Simulation summary

r2SCAN run on orthorhombic Ca4PtAu3 (Pmm2) finished: average Bader volume of Ca = 14.4 Å^3, average Bader volume of Pt = 34.8 Å^3, average Bader volume of Au = 34.7 Å^3
r2SCAN+rVV10 run on monoclinic Na2Pb3NpSe6 (C2/m) finished: avg. Bader charge (Na) = 0.85 e, avg. Bader charge (Pb) = 0.97 e, avg. Bader charge (Np) = 1.88 e, avg. Bader charge (Se) = -1.08 e
r2SCAN run on hexagonal Mg2Zr2GaAl (P-6m2) finished: Zr-site V_zz = -13.4 ×10²¹ V/m², EFG asymmetry (Zr) = 0.00, absolute value of the nuclear quadrupole coupling constant of zirconium = 57.0 MHz, highest NQR transition frequency for Zr = 17.1 MHz, Ga-site V_zz = 2.95 ×10²¹ V/m², EFG asymmetry (Ga) = 0.00
r2SCAN+rVV10 run on trigonal GeBi4STe6 (P-3m1) finished: density = 7.344 g cm⁻³, mean nearest-neighbour distance = 3.021 Å, unit-cell edge length a = 4.302 Å, mean bond length between the Bi site and its 6 nearest neighbours = 3.088 Å
LDA run on tetragonal AgRu (P4/mmm) finished: mean density of states in a window of roughly ±0.2 eV centred on E_F = 1.384 states/eV per atom, ⟨v_F⟩ = 3.713 10⁵ m/s
r2SCAN run on NbPd12Cu3 (P4/mmm) finished: Drude plasma energy ħΩ_p = 3.44 eV, RMS Fermi velocity = 2.89 ×10⁵ m/s, interconnect figure of merit ρλ = 15.0 ×10⁻¹⁶ Ω m², lowest Drude plasma frequency = 2.33 eV, maximum plasma frequency = 3.88 eV, figure of merit ρλ along the optimal transport axis = 12.0 ×10⁻¹⁶ Ω m²
r2SCAN+U run on tetragonal Rb2FeGeO4 (I-4) finished: net magnetic moment μ = 0.00 μB per atom
r2SCAN run on skutterudite iron triantimonide finished: magnitude of the Fe spin magnetic moment with spin-orbit coupling = 1.71 μB
r2SCAN run on orthorhombic Hf7B4C4 (Immm) finished: CIELAB lightness L* = 74, CIE a* = -2, CIE b* = 0.00, C*_ab = 2
r2SCAN+rVV10 run on orthorhombic RaBiO2Cl(010) (Cmcm) finished: specific surface energy = 0.44 J/m2
r2SCAN run on rhombohedral Ti3VSe6 (R-3) finished: V-site V_zz = -0.33 ×10²¹ V/m², EFG asymmetry (V) = 0.00, absolute value of the nuclear quadrupole coupling constant of vanadium = 0.410 MHz, highest NQR transition frequency for V = 0.088 MHz, Se-site V_zz = 3.21 ×10²¹ V/m², EFG asymmetry (Se) = 0.51
r2SCAN run on tetragonal Sr2AgZn3Ge4 (P-4m2) finished: interband part of Im ε(ω) at a photon energy of 0.5 eV = 74, interband part of Im ε(ω) at a photon energy of 0.75 eV = 39, interband part of Im ε(ω) at a photon energy of 1 eV = 23, interband part of Im ε(ω) at a photon energy of 1.25 eV = 13, interband part of Im ε(ω) at a photon energy of 1.5 eV = 9.1, interband part of Im ε(ω) at a photon energy of 2 eV = 14
r2SCAN run on cubic Nb2AlMo (Fm-3m) finished: mean density of states in a window of roughly ±0.2 eV centred on E_F = 1.035 states/eV per atom, ⟨v_F⟩ = 3.120 10⁵ m/s, elastic stiffness c11 = 172.2 GPa, elastic stiffness c12 = 194.9 GPa, elastic stiffness c44 = 73.56 GPa
PBEsol run on tetragonal LuInGa2N4 (I-4) finished: lowest zone-centre optic mode frequency (negative when imaginary) = 131.2 cm^-1, average high-frequency dielectric constant = 6.821, n_avg (long-wavelength limit, mean over directions) = 2.612, Δn (n_e − n_o) = -0.043
HSE06 run on trigonal HfSnS2Te2 (P3m1) (remark: doubtful: it includes the strain energy of another functional's geometry) finished: heat of formation = -0.53 eV per atom
r2SCAN+rVV10 run on NF3 (P213), (310) surface finished: specific surface energy = 0.08 J/m2